Calculated properties

Al2 Cu13 S16 Sn1 [No. 8]
functional: r²SCAN
theoretical density: 4.42 g/cm³
energy above the convex hull of competing phases: 104 meV/atom
energy of cohesion: 3.78 eV/atom
density of states at the Fermi level: 0.16 per eV per atom

rutile GeO2 [P42/mnm]
functional: r²SCAN
theoretical density: 6.22 g/cm³
energy above the convex hull of competing phases: -472 meV/atom
energy of cohesion: 5.00 eV/atom
observed: density 6.3 g/cm³ (tetragonal), cohesive energy 340.9 kcal/mol (rutile)

Al6 Co1 La2 Ru1 [No. 225]
functional: r²SCAN
theoretical density: 5.01 g/cm³

In4 K1 Na8 [No. 139]
functional: r²SCAN
theoretical density: 2.75 g/cm³
energy above the convex hull of competing phases: 30 meV/atom
energy of cohesion: 1.60 eV/atom
density of states at the Fermi level: 0.39 per eV per atom

Mg3O(OH)4 [P-3m1]
functional: rev-vdW-DF2
theoretical density: 2.57 g/cm³
energy above the convex hull of competing phases: 16 meV/atom

SiO2–SrO–La2O3 glass (54.4 mol% SiO2, 43.1 mol% SrO, 2.6 mol% La2O3)
functional: a learned potential
mass per unit volume: 3.586 g/cm³
number density: 66.040 atoms/nm³
mean cationic coordination number: 5.385

F6 N1 O1 Sb1 [No. 205]
functional: r²SCAN+rVV10
theoretical density: 3.66 g/cm³
energy of cohesion: 3.68 eV/atom

As1 Cr1 P1 [No. 12]
functional: r²SCAN
theoretical density: 6.01 g/cm³

α-Bi5O7I
functional: r²SCAN
theoretical density: 8.18 g/cm³
energy above the convex hull of competing phases: -9 meV/atom
energy of cohesion: 3.77 eV/atom

BaBi4Ti2Sn2O15 [Cmc21]
functional: r²SCAN
theoretical density: 7.79 g/cm³
energy above the convex hull of competing phases: 52 meV/atom
energy of cohesion: 5.00 eV/atom

amorphous Sb37Ge14S49
functional: r²SCAN+rVV10
remark: a learned potential made the glass
mass per unit volume: 4.23 g/cm³

YFe2Co2Cu [Amm2]
functional: r²SCAN
theoretical density: 7.32 g/cm³
energy above the convex hull of competing phases: 184 meV/atom
energy of cohesion: 4.51 eV/atom
density of states at the Fermi level: 0.62 per eV per atom